## Ag4CuAuNb2Te8 (I-4m2)
DFT-PBEsol results
volume of the unit cell: 949.0 Å³
number of formula units Z: 2

## Mg4AsSe2Cl (I4/mmm)
PBE0 results
volume of the unit cell (Z = 2): 330.7 Å³
volume per atom: 20.67 Å³

## In2AlGaB2Sb6 (P1)
DFT-r2SCAN results
volume of the unit cell: 321.5 Å³
number of formula units Z: 1

## Sc5Al3N8 (P4mm)
r2SCAN+D3(BJ)-ATM results
volume of the unit cell: 164.5 Å³
number of formula units Z: 1
volume per atom: 10.28 Å³

## Ca-Ag-Au compound Ca2AgAu (Amm2)
DFT-r2SCAN results
volume of the unit cell (Z = 2): 207.2 Å³

## Sr5Ga2 (C2/c)
r2SCAN+D3(BJ) results
volume of the unit cell (Z = 4): 1112 Å³

## hafnium zirconium nitride (Hf2Zr2N3) (C2/m)
DFT-r2SCAN results
volume of the unit cell: 189.6 Å³
number of atoms in the cell: 14

## Sc4CP2 (I4/mmm)
PET-OMat-S (machine-learned potential) results
volume of the unit cell: 250.4 Å³
number of atoms in the cell: 14

## alumina (R-3)
DFT-r2SCAN results
volume of the unit cell (hexagonal axes, Z = 6): 267.7 Å³

## potassium thallium titanium oxide (KTlTiO3) (P21/m)
DFT-r2SCAN results
volume of the unit cell: 413.0 Å³
number of formula units Z: 4

## Au-Ag compound Au4Ag (C2/m)
EAM (force field) results
remark: doubtful
volume of the unit cell (Z = 2): 168.4 Å³
volume per atom: 16.84 Å³

## zinc molybdenum oxide (Zn2Mo3O8) (P63mc)
vdW-DF2 results
volume of the unit cell: 310.2 Å³
number of formula units Z: 2
volume per atom: 11.93 Å³

## aluminum monosulfide (P63/mmc)
HSE06+D3 results
volume of the unit cell (Z = 4): 167.2 Å³
volume per atom: 20.90 Å³

## yttrium aluminum carbide (YAl3C3) (P63/mmc)
DFT-r2SCAN results
volume of the unit cell (Z = 2): 175.0 Å³

## Li-Mg-Bi compound Li4Mg3Bi (Im-3m)
RPBE results
volume of the unit cell (Z = 2): 340.8 Å³

## GaBP2 (P3m1)
PET-MAD-S 1.6 (machine-learned potential) results
volume of the unit cell (4 atoms): 62.92 Å³
volume per atom: 15.73 Å³

## titanium tin oxide (Ti9SnO20) (C2/m)
DFT-r2SCAN results
volume of the unit cell: 635.4 Å³
number of atoms in the cell: 60

## Sc-Ru-Pt compound Sc2Ru3Pt (R-3m)
DFT-HSE06 results
volume of the unit cell (hexagonal axes): 293.6 Å³
number of formula units Z: 3

## ordered YSi0.5Ge0.5 (Amm2)
DFT-r2SCAN results
volume of the unit cell: 177.4 Å³
number of atoms in the cell: 8

## Cd4SSe2Te (P-4m2)
PET-OMAD-S (machine-learned potential) results
volume of the unit cell: 229.2 Å³
number of atoms in the cell: 8

## TiCu5 (Cmmm)
DFT-r2SCAN results
volume of the unit cell: 148.2 Å³
number of atoms in the cell: 12
volume per atom: 12.35 Å³

## magnesium beryllium phosphide (MgBe2P2) (P-3m1)
DFT-r2SCAN results
volume of the unit cell: 71.35 Å³
number of atoms in the cell: 5
volume per atom: 14.27 Å³

## barium ytterbium oxide (Ba3Yb4O9) (R3)
DFT-r2SCAN results
volume of the unit cell (hexagonal axes): 782.9 Å³
number of atoms in the cell: 48

## lithium lead bromide (LiPb2Br5) (Pbam)
r2SCAN+rVV10 results
volume of the unit cell: 451.7 Å³
number of atoms in the cell: 16

## Ca2Pt4Sn3Bi (P-4m2)
DFT-r2SCAN results
volume of the unit cell (Z = 1): 231.4 Å³
volume per atom: 23.14 Å³

## manganese sulfide (Fm-3m)
DFT (LDA) results
volume of the unit cell (8 atoms): 110.3 Å³
volume per atom: 13.79 Å³

## cesium mercury bromide (CsHgBr3) (Pm-3m)
r2SCAN+rVV10 results
volume of the unit cell: 170.8 Å³
number of atoms in the cell: 5

## Mn-Fe-Ni compound MnFe2Ni (R-3m)
MACE-MPA-0 (machine-learned potential) results
volume of the unit cell (hexagonal axes, Z = 3): 134.5 Å³

## In2PN (P-4m2)
DFT-PBE results
volume of the unit cell: 83.35 Å³
number of formula units Z: 1

## MoAlB MAB phase (Cmcm)
DFT (LDA) results
volume of the unit cell: 134.0 Å³
number of atoms in the cell: 12
volume per atom: 11.16 Å³

## Mg-Mn-Rh-Pt compound MgMnRhPt (F-43m)
MACE-MPA-0 (machine-learned potential) results
volume of the unit cell (Z = 4): 237.7 Å³

## ordered Sn0.1Ge0.9 (I-4)
DFT-r2SCAN results
volume of the unit cell (20 atoms): 478.8 Å³
volume per atom: 23.94 Å³